crystal; space group; method; highest electromechanical coupling k² in the thickness-shear mode [%]; largest effective transverse piezoelectric coefficient of a clamped film [C/m²]; max. energy harvesting FoM [GPa]
YInGeS4; P21; r²SCAN+rVV10 and r²SCAN; 1.5; 0.35; 0.75
Al5Sb3Te3; Pmm2; r²SCAN+rVV10 and r²SCAN; 0.5; 0.09; 0.08
Ge2TeSe; R3m; r²SCAN+rVV10 and r²SCAN; 20.5; 1.52; 9.6
Sr3LaNb3O12; R3; DFT (r2SCAN); 2.7; 1.11; 2.2
BiZn2ScO6; R3; DFT (r2SCAN); 2.7; 0.82; 2.9
BaFeF4; Cmc21; PBEsol+U; 8.6; 0.69; 3.9
ordered Ge0.5Si0.5O2; P3121; DFT (r2SCAN); 4.1; 0.32; 2.3
Zn2CoO4; P4122; r²SCAN+U and HSE06; 0.0; 0.03; 0.01
CaMg2BiP; P3m1; r²SCAN+rVV10 and r²SCAN; 0.2; 0.12; 0.11
K2LiBO3; C2; DFT (r2SCAN); 1.5; 0.20; 0.53
wurtz-stannite AgCd2GaSe4; -; r²SCAN+rVV10 and r²SCAN; 2.6; 0.34; 1.3
MgS (magnesium monosulfide); R3m; DFT (r2SCAN); 8.1; 0.49; 3.9
NbPtGa; F-43m; DFT (r2SCAN); 0.1; 0.18; 0.13
ordered InAs0.25P0.75; Amm2; r²SCAN+rVV10 and r²SCAN; 0.0; 0.01; 0
Bi2NiGaO6; R3; r²SCAN+U and HSE06; 7.9; 1.12; 3.9
La(CO3)F; P-62m; DFT (r2SCAN); 14.3; 1.27; 13.9
LiAlSe2 (lithium aluminum diselenide); Pna21; DFT (r2SCAN); 1.7; 0.21; 0.72
La3AlSe6; Cmc21; r²SCAN+rVV10 and r²SCAN; 0.1; 0.13; 0.14
S4I2O15; P1; r²SCAN+rVV10 and r²SCAN; 1.7; 0.28; 0.72
SrPdRhO6; P312; r²SCAN and HSE06; 0.6; 0.33; 0.57
MgRh2SnO6; R3; DFT (r2SCAN); 1.8; 0.55; 2.9
Ba4SbPO; I4mm; r²SCAN+rVV10 and r²SCAN; 0.4; 0.17; 0.2
Mg2Cd3TeS4; I-4m2; r²SCAN+rVV10 and r²SCAN; 4.2; 0.34; 1.6
MnIn2Se2S2; C2; r²SCAN+rVV10 and PBEsol+U; 2.6; 0.31; 1.0
CuIn5Se4S4; P-42m; r²SCAN+rVV10 and r²SCAN; 4.5; 0.36; 1.2
InAs3O9; Cc; DFT (r2SCAN); 4.4; 0.31; 1.6
AgZn2AlS4; I-42m; DFT (r2SCAN); 1.4; 0.20; 0.5
BaMnTeO6; P312; r²SCAN+U and HSE06; 2.0; 0.49; 2.3